Computed values

vdW-DF-cx run on rutile SnO2 (space group P42/mnm) (remark: doubtful: it includes the strain energy of another functional's geometry) finished: energy relative to the Pbcn structure = -11.23 meV/atom